Simulation summary

Within r²SCAN, KRuO3 (space group R-3) is found to have an energy above hull of 31 meV/atom, a cohesive energy of 4.53 eV/atom and a density of 4.29 g/cm³.

Within r2SCAN+rVV10 shifted to the HSE06 gap, C12H11ClN2O (space group P21) is found to have a refractive index at long wavelengths of 1.78, an electronic permittivity of 3.18, a refractive index at 589 nm of 1.83, a birefringence at long wavelengths of 0.215, a birefringence at 589 nm of 0.235 and a Abbe number of 23.

Within r²SCAN, BaLaMg2 (space group P4/mmm) is found to have a reflectance (450 nm) of 48 %, a reflectance (550 nm) of 59 %, a reflectance (633 nm) of 54 % and a reflectance (650 nm) of 54 %.

Within HSE06, ZrVO4 (space group C2/m) is found to have a sizes of the largest moments within atomic spheres (V) of 0.73 μB.

CuMgAuO4 (space group Imma) was studied in r2SCAN+U, where its mean Bader basin volume (Cu) equals 10.3 Å³, its mean Bader basin volume (Mg) equals 5.5 Å³, its mean Bader basin volume (Au) equals 17.2 Å³ and its mean Bader basin volume (O) equals 15.0 Å³.

GaAlNAs (space group Cc) (at the lattice parameters of GaAlNP) was studied in evGW0@r2SCAN, where its computed smallest direct gap equals 2.193 eV.

CaBi3 (space group Cmcm) was studied in r2SCAN+rVV10, where its absorption of a small sphere in water (400 to 700 nm) equals 20 μm²/μm³ and its absorption of a small sphere in water (700 to 1350 nm) equals 2.4 μm²/μm³.

Within r²SCAN, Na2SnO3 (space group C2/c) is found to have a gap slope with pressure of 63.8 meV/GPa, a computed gap slope with log volume of -5.85 eV, a computed least direct gap slope with log volume of -5.46 eV and a hydrostatic bulk modulus of 91.8 GPa.

SrAgP (space group P63/mmc) was studied in r²SCAN, where its highest phonon frequency equals 308 cm-1, its highest longitudinal phonon frequency at gamma equals 275 cm-1, its mean phonon frequency equals 143 cm-1, its Debye temperature of the mean phonon frequency equals 274 K, its widest phonon gap equals 14 cm-1 and its zero point energy equals 26.5 meV/atom.

A (110)-oriented surface of Li4RuH5 (space group I4/m) was studied in r²SCAN, where its work function equals 1.13 eV.

La4IrPtI2 (space group P2/m) was studied in r2SCAN+rVV10, where its volume equals 32.1 Å³/atom.

Ca3Mg7Zn4 (space group C2/m) was studied in r²SCAN, where its width of hyperbolic range equals 0.00 eV and its mean interband ε2 from 800 to 2500 nm equals 47.

Within r²SCAN, Ti3VN (space group Pm-3m) is found to have an energy of formation of -0.80 eV/atom.

RhTa5O10F8 (space group P-1) was studied in the Bethe-Salpeter equation (on r2SCAN's bands), where its binding energy of the lowest singlet exciton by the Bethe-Salpeter equation equals 3.379 eV, its height of the lowest singlet exciton above the lowest triplet equals 616.6 meV and its separation of the lowest singlet from the first that isn't dark equals 2828 meV.

Within PBE0, the C–Y complex (C(O)–Y(Zr)) in monoclinic ZrO2 (space group P21/c) is found to have a binding energy (positive if they attract) (C_O(+3) + Y_Zr(-1) → C_O–Y_Zr(+2)) of 0.86 eV, a binding energy (positive if they attract) (C_O(+1) + Y_Zr(-1) → C_O–Y_Zr(0)) of 0.47 eV, a binding energy (positive if they attract) (C_O(0) + Y_Zr(-1) → C_O–Y_Zr(-1)) of 0.15 eV and a binding energy (positive if they attract) (C_O(-2) + Y_Zr(-1) → C_O–Y_Zr(-3)) of -0.78 eV.

Cs2NaInP2 (space group Ibam) was studied in r2SCAN+rVV10 shifted to the HSE06 gap, where its computed onset above band gap equals 0.25 eV, its onset of direct absorption at 10 per μm equals 2.68 eV, its direct absorption at 589 nm equals 0.00 per μm and its efficiency of an ideal solar cell 0.5 μm thick by direct absorption equals 15.6 %.

C17H16BrNO (space group P21) was studied in r2SCAN+rVV10 shifted to the HSE06 gap, where its onset of direct absorption at 1 per μm equals 3.58 eV, its computed onset above band gap equals 0.11 eV, its onset of direct absorption at 10 per μm equals 4.43 eV, its direct absorption at 589 nm equals 0.00 per μm and its efficiency of an ideal solar cell 0.5 μm thick by direct absorption equals 1.0 %.

A sheet of ScSiSe3 (space group R-3) (2L) was studied in rVV10, where its cleavage energy equals 0.36 J/m2.

Within HSE06, N at the S position (N(S)) (next to 1 Cu and 3 Ti) in Cu2Ti3CrS8 (space group R-3m) (1 out of 16) (remark: not the ground state) is found to have a density of states within about 0.4 eV of the Fermi level of 0.119 states/eV per atom and a largest spin moment on one atom of 2.911 μB.

Within r²SCAN, Ni2Si3 (space group P63/mmc) is found to have a resistivity at 300 K of a square wire 8 nm wide in r2SCAN, with any correction for spin-orbit coupling of 19.8 μΩ cm, a Drude lifetime of the electrons at 300 K in r2SCAN, with any correction for spin-orbit coupling of 12.0 fs, a phonon-limited resistivity at 77 K by Ziman's formula in r2SCAN, with any correction for spin-orbit coupling of 1.24 μΩ cm, a plasma energy in r2SCAN, with any correction for spin-orbit coupling of 6.42 eV, a rise of the phonon-limited resistivity with temperature at 300 K in r2SCAN, with any correction for spin-orbit coupling of 0.387 % per K and a ratio of the highest to the lowest resistivity by direction of 2.03.

Mo2N (space group R-3m) (P = 8 GPa) was studied in AM05, where its lowest optical phonon at the zone centre (negative if imaginary) equals 149.8 cm⁻¹.

A (11-20)-oriented surface of WZ InP was studied in the study of adsorption in HSE06 (starting from r2SCAN's structures), where its adsorption energy of H by HSE06 equals 0.47 eV.

Within linear response in r2SCAN, TcRh (space group Pmma) (spin-orbit: if heavy) is found to have an electron-phonon coupling λ of 0.35.

Within PET-MAD-S 1.6+D3(BJ) (machine-learned potential), Rb2CuAuC4 (space group P4/mmm) is found to have a volume of 24.9 Å³/atom.